Calculated properties

* rhombohedral BaTiO3: PET-MAD-S 1.6+D3(BJ) (machine-learned potential) cell volume (hexagonal axes) 192.7 Å³, number of atoms in the cell 15
* L12 TiRh3: PET-OMAD-S (machine-learned potential) cell volume 54.75 Å³, number of formula units Z 1, volume per atom 13.69 Å³
* BaZnAsF (space group P4/nmm): r2SCAN cell volume 171.5 Å³, number of atoms in the cell 8, volume per atom 21.44 Å³
* monoclinic V3MnAu4O12 (space group Cm): PBE+U cell volume (Z = 2) 558.4 Å³
* tetragonal ScZrPdIn (space group P4mm): r2SCAN cell volume 80.68 Å³, number of atoms in the cell 4
* AuPdSn (space group P4/nmm): PBEsol cell volume (6 atoms) 110.9 Å³
* hexagonal AlV (space group P-6m2): MACE-MPA-0 (machine-learned potential) cell volume (2 atoms) 29.24 Å³
* rhombohedral Co3InSnS2 (space group R-3m): r2SCAN+rVV10 cell volume (hexagonal axes) 318.8 Å³, number of atoms in the cell 21
* rhombohedral SnGeCS (space group R3m): PET-OMAD-S (machine-learned potential) cell volume (hexagonal axes) 226.9 Å³, number of atoms in the cell 12
* Ta4Cu (space group I4/m): PET-OMat-S (machine-learned potential) cell volume (Z = 2) 172.5 Å³
* cubic ZrCo2 (space group Fd-3m): WC cell volume (Z = 8) 315.7 Å³
* hexagonal ScAsSe2Te2 (space group P-6m2): rev-vdW-DF2 cell volume (Z = 1) 160.3 Å³, volume per atom 26.72 Å³
* orthorhombic BaCu2HfS4 (space group I222): r2SCAN cell volume 385.0 Å³, number of formula units Z 2
* orthorhombic Zn5S2Se2Te (space group Imm2): Stillinger-Weber (force field) cell volume 456.7 Å³, number of formula units Z 2
* monoclinic LaTaO4 (space group P2/c): MACE-MPA-0 (machine-learned potential) cell volume (Z = 2) 168.9 Å³, volume per atom 14.07 Å³
* PbO2 (space group Fm-3m): r2SCAN cell volume 151.4 Å³, number of atoms in the cell 12, volume per atom 12.62 Å³